Lu2BiO2 (I4/mmm, #139) by r2SCAN+D3(BJ)-ATM -> unit cell volume 187.8 Å³, number of atoms in the cell 10
CsSc5S8 (C2/m) by r2SCAN -> volume of the unit cell (28 atoms) 647.9 Å³
AuAlAsI (R3m, #160) by PBEsol+D3(BJ) -> unit cell volume (hexagonal axes, Z = 3) 313.8 Å³
lithium zinc germanate (Pc, #7) by r2SCAN -> volume of the conventional unit cell (16 atoms) 172.5 Å³
CuInSnS4 (Imma, #74) by r2SCAN+rVV10 -> unit cell volume 575.1 Å³, number of formula units Z 4, volume per atom 20.54 Å³
In2GaAl4N7 (Imm2, #44) by PET-OMAD-S (machine-learned potential) -> volume of the unit cell 333.3 Å³, number of atoms in the cell 28
FeCu2Ga3 (P4/mmm, #123) by r2SCAN -> volume of the conventional unit cell (6 atoms) 75.80 Å³, volume per atom 12.63 Å³
Ta2VPd12 (I4/m, #87) by PBEsol -> unit cell volume (Z = 2) 441.0 Å³
C15 YRh2 by r2SCAN -> unit-cell volume (Z = 8) 421.7 Å³
Pt3SSe5 (P3m1, #156) by PBE+D3(BJ) -> unit-cell volume 173.7 Å³, number of atoms in the cell 9
CoRhAl4 (R-3m) by PBE -> conventional cell volume (hexagonal axes, Z = 3) 286.8 Å³
YSc2Ni (Cmcm, #63) by r2SCAN -> unit cell volume 362.9 Å³, number of formula units Z 4, volume per atom 22.68 Å³
SrSnGeBr6 (P42nm, #102) by r2SCAN+rVV10 -> unit-cell volume 623.2 Å³, number of atoms in the cell 18, volume per atom 34.62 Å³
LaLiZn2Al (Imm2, #44) by r2SCAN+D3(BJ) -> cell volume V 198.0 Å³, number of atoms in the cell 10, volume per atom 19.80 Å³
Al4In2Ga2Te3Se5 (Pm) by PBE+D3(BJ) -> unit cell volume 445.2 Å³, number of atoms in the cell 16, volume per atom 27.82 Å³
Sr4Mn2Ga2O11 (Cmmm, #65) by r2SCAN -> unit cell volume (Z = 2) 453.0 Å³
Ag7Ga8MoTe4S12 (P1, #1) by r2SCAN -> unit cell volume (32 atoms) 753.6 Å³
MnNi3 (I4/mmm, #139) by PET-OMat-S (machine-learned potential) (remark: not the ground state) -> unit cell volume 89.77 Å³, number of atoms in the cell 8, volume per atom 11.22 Å³
AgAuInAlS2Se2 (C2, #5) by PBEsol -> unit cell volume (16 atoms) 378.6 Å³
RuPt6Ni (P4/mmm) by PBEsol -> unit cell volume (Z = 1) 114.3 Å³, volume per atom 14.29 Å³
strontium peroxide (C2/c, #15) by r2SCAN -> cell volume V (Z = 4) 180.0 Å³
SrCaPtAu (F-43m, #216) by PET-OMAD-S (machine-learned potential) -> cell volume V 371.9 Å³, number of formula units Z 4, volume per atom 23.25 Å³
CdZnS2 (Cm, #8) by HSE06 -> cell volume 360.9 Å³, number of atoms in the cell 16
LaMgSi2 (P-3m1, #164) by r2SCAN -> cell volume V 188.4 Å³, number of atoms in the cell 8